Simulation summary

r2SCAN run on GaZr3N (space group Cmcm) finished: energy below which phonons contribute half of the electrical resistivity at 77 K = 18 meV
r2SCAN run on Ga2Ta3 (space group P4/mbm) finished: energy below which phonons contribute half of the electrical resistivity at 77 K = 13 meV